Simulation summary

crystal & space group & system & functional & remark & result \\
\hline
tetragonal Ta2AgO6 & P4/mmm & - & r²SCAN & - & magnitude of the Ag spin magnetic moment with spin-orbit coupling 0.17 μB; net spin magnetic moment including spin–orbit interaction 0.99 μB per formula unit \\
amorphous Ta0.51Al0.49O2.01 & - & - & r2SCAN+rVV10 & a learned potential made the glass & density 5.857 g/cm³; modulus of elasticity in tension 98.729 GPa; average cation coordination number 5.034; average distance between bonded atoms 1.887 Å; formation energy per atom -3.083 eV atom⁻¹ \\
monoclinic Pd4TiZr2As4 & Pm & - & r2SCAN+SOC & The undoped crystal's own electrons and holes change the coefficient by 10 μV/K or more up to 10²⁰ per cm³ at 300 K, up to 10²¹ at 600 K and up to 10²¹ at 900 K, and the second set's often at heavier doping and lower temperature too. Those values, of which some even have their sign reversed, hang on the overlap, and on giving electrons and holes the same relaxation time. r2SCAN can close a real gap. HSE06 gives these bands no gap & S (undoped, 300 K) -3 μV/K; S (undoped, 600 K) 1 μV/K; S (undoped, 900 K) 6 μV/K \\
triclinic Ta2FeF12 & P-1 & - & r2SCAN+U+rVV10 & - & NN Ta–F separation 1.84 Å; NN Fe–F separation 2.01 Å \\
amorphous Zn0.79Mg0.21O & - & - & r²SCAN & a learned potential made the glass & static relative permittivity εr 11.127 \\
Sc2S3 & C2/m & - & r2SCAN shifted to the HSE06 gap & - & 589 nm index of refraction with vibration direction nearly normal to (001) 2.84; refractive index along the b axis at 589 nm 2.87; principal refractive index at 589 nm (9° from a) 2.89 \\
β-Nb2C & - & substitutional Zr on the Nb site (Zr_{Nb}), sublattice concentration 1/18 & PET-OMat-S (machine-learned potential) & - & substitutional energy -0.23 eV \\
Y2ScPtGa3Ge2 & Amm2 & - & r²SCAN & - & principal EFG component Vzz at the Y site -0.77 ×10²¹ V/m²; principal EFG component Vzz at the Sc site -0.86 ×10²¹ V/m²; asymmetry parameter of the electric field gradient at Sc 0.05; unsigned quadrupole coupling constant (QCC) of Sc 4.60 MHz; highest ν_NQR(Sc) 0.985 MHz \\
InZr3C2 MAX phase & - & - & r²SCAN & - & calculated bandgap energy 0.00 eV \\
Ta5B2P & Fmmm & Co substituting for Ta (4-fold site), 1 in 20 & DFT-LDA & doubtful: it includes the strain energy of another functional's geometry & substitutional energy 0.38 eV \\
tetragonal AlCd2AgO4 & I-42m & positive charge carriers (holes) & HSE06+SOC & - & S (900 K, doping 1e+18 cm⁻³) 800 μV/K; S (900 K, doping 1e+19 cm⁻³) 622 μV/K; S (900 K, doping 1e+20 cm⁻³) 424 μV/K; S (900 K, doping 1e+21 cm⁻³) 225 μV/K \\
orthorhombic MnCdS2 & Pmm2 & - & GGA-PBEsol & not the ground state & net magnetic moment μ 1.25 μ_B/atom \\
Mg3HgTe4 & P-43m & - & r2SCAN+rVV10 & - & Pugh ratio (K/G) 3.04; longitudinal speed of sound 3.43 km s⁻¹; vt 1.64 km s⁻¹; Debye velocity 1.85 km s⁻¹; Debye temperature 170 K; minimal lattice thermal conductivity (k_min) 0.36 W/mK \\
amorphous Sn55Si28In17 oxide & - & - & r2SCAN+rVV10 & a learned potential made the glass; this method failed its lab check; its conductivities tend to be low & Allen–Feldman thermal conductivity κAF at T = 600 K 0.759 W/mK \\
C-type RhP3O9 & Cc & - & r²SCAN & - & elastic stiffness constant C44 57.9 GPa; elastic stiffness constant C55 52.8 GPa; elastic stiffness constant C66 63.3 GPa; elastic stiffness constant C15 -21.0 GPa; elastic stiffness constant C25 4.9 GPa; elastic stiffness constant C35 2.3 GPa \\
monoclinic SnInLaCa3Ge4 & Pm & - & BEEF-vdW & - & DOS within ~0.4 eV of EF 0.434 states/eV per atom; excess enthalpy over a mechanical mixture of P4/m La4InSnGe4 and P4/m Ca4InSnGe4 -6.994 meV per atom \\
HfSeS & P3m1 & - & TASK & - & calculated bandgap energy 1.59 eV \\
cubic Ru6Hf2C & Fm-3m & neutral Hf vacancy (V_{Hf}), 36-atom cell, chemical potentials of the pure elements & r²SCAN & - & ΔEf 6.00 eV \\
hexagonal AlHf4C2Se & P-6m2 & - & PET-MAD-S 1.6 (machine-learned potential) & - & bulk elastic modulus 140 GPa \\
tetragonal Sn2Ru2Mg & P4/mbm & - & r²SCAN & - & bulk elastic modulus 146 GPa \\
orthorhombic MoMnTeO6 & P2_12_12 & - & r2SCAN+U+rVV10 & - & effective mass of electrons 1.60 mₑ \\
tetragonal CGe2Si5 & I-42m & - & PET-OMat-S+D3(BJ) (machine-learned potential) & - & lowest Γ-point phonon frequency excluding acoustic modes (imaginary reported as negative) 142.2 1/cm \\
LiSr2Pt4Si3 & P-4m2 & - & r²SCAN & - & CIELAB lightness L* 76; a* 1; colour coordinate b* 5; metric chroma C*ab 5 \\
monoclinic ordered AgBSe0.5S1.5 & C2 & conduction-band electrons & r2SCAN+SOC & - & (PF/τ)_max (300 K) 5.8 ×10¹⁰ W/(m K² s); (PF/τ)_max (600 K) 22 ×10¹⁰ W/(m K² s); (PF/τ)_max (900 K) 38 ×10¹⁰ W/(m K² s) \\
wolframite-type WMgO4 & P2/c & - & r²SCAN & - & root-mean-square displacement of oxygen atoms along a at 298 K 0.075 Å; rms vibrational amplitude of O in the b direction at 298 K 0.078 Å; rms thermal displacement of O atoms parallel to c at 298 K 0.077 Å \\
Fm-3m GeTe(110) on I4/mcm BaTe2(101) & - & - & r2SCAN+rVV10 & - & work of separation W_sep 0.75 J/m2; d_min (film–substrate) 2.71 Å; interface dipole (ID) 0.41 eV \\
Ti3Pt5 & Ibam & neutral Pt vacancy, site 8g at 0 0.24 0.25, Pt-rich & r²SCAN & - & formation energy without structural relaxation 2.69 eV; change in total magnetic moment 0.0 μB \\
tetragonal NbHfN & P4/nmm & - & PET-OMat-S (machine-learned potential) & - & second-order elastic constant C44 95.53 GPa; Voigt-Reuss-Hill Poisson ratio ν_VRH 0.295; polycrystalline P-wave velocity 5.558 km s⁻¹; polycrystalline transverse sound velocity 2.999 km s⁻¹; θD from the mean sound velocity 411.1 K \\
Fe2Ni3 & I4/mmm & - & MACE-MPA-0 (machine-learned potential) & without LO-TO splitting & highest-frequency Γ mode without LO–TO splitting 249 1/cm \\
hexagonal In3Cu2La3 & P-62m & - & r²SCAN & - & imaginary part of the interband dielectric function at 0.5 eV 45; imaginary part of the interband dielectric function at 0.75 eV 52; imaginary part of the interband dielectric function at 1 eV 50; imaginary part of the interband dielectric function at 1.25 eV 40; imaginary part of the interband dielectric function at 1.5 eV 27; imaginary part of the interband dielectric function at 2 eV 18 \\
tetragonal PdO & P4_2/mmc & absolute temperature 300 K & r²SCAN & - & lattice thermal conductivity 83 W/mK; monoisotopic lattice thermal conductivity 99 W/mK; lattice contribution to the thermal conductivity with 100 nm grains 37 W/mK; thermal diffusivity due to phonons 32 mm²/s; volumetric heat capacity at constant volume 2.55 MJ/(m³ K); mode-heat-capacity-weighted average anharmonic linewidth as a percentage of frequency 0.32 \\
(100)-oriented tetragonal MoCuCsO4 surface & I-4 & on: cation & r2SCAN+U & - & cation-site CO adsorption energy -1.03 eV; cation-site H2O adsorption energy -0.60 eV; ΔΔE_ads(CO − H2O) at a metal/metalloid ion site -0.42 eV \\